First-principles data

monoclinic Sr₇Se₂Cl₁₀ (C2/m, monoclinic); DFT (PBE); magnetic moment: 0.00 μB/formula unit
tetragonal CoLi₂Sr₂O₂S₂ (I4/mmm, tetragonal); DFT (r2SCAN) (remark: doubtful: the cell isn't fully relaxed; another spin order may be lower); magnetic moment: 2.71 μB/formula unit
α-VIr (Cmmm); HSEsol (remark: in its own antiferromagnetic order); magnetic moment: 0.00 μB/formula unit
orthorhombic NiPtFeCr (Pmm2, orthorhombic); DFT-LDA; magnetic moment: 0.00 μB/formula unit
monoclinic TiZr₃N (C2/m, monoclinic); DFT (r2SCAN) (remark: the magnetic order is undecided); magnetic moment: 0.00 μB/formula unit
orthorhombic HgBF₄ (Pmm2, orthorhombic); DFT (r2SCAN); magnetic moment: 0.00 μB/formula unit
orthorhombic IrNi₁₄Co (Amm2, orthorhombic); DFT (r2SCAN); magnetic moment: 12.90 μB/formula unit
orthorhombic CoK₂O₃ (Cmce, orthorhombic); hybrid DFT (HSE06); magnetic moment: 0.00 μB/formula unit
B2 PdSc; DFT (PBE); magnetic moment: 0.00 μB/formula unit
RbCuAuBr6 (P1); r2SCAN+rVV10; magnetic moment: 1.00 μB/formula unit
CrNbRuSe6 (P1); r2SCAN+rVV10 (remark: the magnetic order is undecided); magnetic moment: 0.06 μB/formula unit
zinc-blende CaTe; r2SCAN+rVV10; magnetic moment: 0.00 μB/formula unit
tetragonal Pt₄LaB₄ (P4₂/n, tetragonal); DFT (r2SCAN); magnetic moment: 0.00 μB/formula unit
rhombohedral PdFe (R-3m, rhombohedral); LDA (VWN); magnetic moment: 3.21 μB/formula unit
orthorhombic Co₂ZrThGe₄ (Immm, orthorhombic); DFT (r2SCAN); magnetic moment: 0.00 μB/formula unit
rhombohedral Co₂ThSm₄B₆ (R-3m, rhombohedral); DFT (r2SCAN) (remark: 4f moments left out); magnetic moment: 0.00 μB/formula unit